Computed values

crystal; space group; functional; result
HgZnO2; P3m1; SevenNet-l3i5 (machine-learned potential); "unit cell volume 60.83 Å³; number of formula units Z 1"
BaGa2Si2Se8; P422; r²SCAN+rVV10; unit cell volume (Z = 1) 375.2 Å³
CaZn2P2; P-3m1; rev-vdW-DF2; unit cell volume (5 atoms) 94.75 Å³
KNa4Br5; R-3m; HSE06 hybrid DFT; "unit cell volume (hexagonal axes) 862.0 Å³; number of formula units Z 3"
NbCrN; P4/nmm; DFT (PBEsol); "unit cell volume 65.40 Å³; number of atoms in the cell 6; volume per atom 10.90 Å³"
Co2RuAl3; P4/mmm; mBEEF; "unit cell volume (6 atoms) 71.16 Å³; volume per atom 11.86 Å³"
C6H2B2Cl2O4; P-1; DFT-LDA; "unit cell volume 188.9 Å³; number of formula units Z 1"
Nb2Mo3; P4/mmm; r2SCAN meta-GGA; "unit cell volume (Z = 2) 164.9 Å³; volume per atom 16.49 Å³"
Pt3SSe5; P3m1; PBE+D3(BJ); unit cell volume (Z = 1) 173.5 Å³
RhCo4Al5; P4/mmm; r2SCAN meta-GGA; unit cell volume (10 atoms) 116.7 Å³
MnIr2O4; Fd-3m; r²SCAN+U; "unit cell volume 670.3 Å³; number of atoms in the cell 56; volume per atom 11.97 Å³"
zinc blende tin carbide; -; DFT (PBE); unit cell volume (8 atoms) 133.9 Å³
DGG; Ia-3d; r²SCANh; "unit cell volume 1832 Å³; number of formula units Z 8"
MnCoPtAl; F-43m; r²SCAN+rVV10; "unit cell volume 209.7 Å³; number of formula units Z 4"
Zn3BeSe4; P-4m2; r2SCAN meta-GGA; "unit cell volume 511.2 Å³; number of atoms in the cell 24"
Ag3Au3Sn4Sb4; P-1; DFT (PBEsol); "unit cell volume 332.7 Å³; number of formula units Z 1"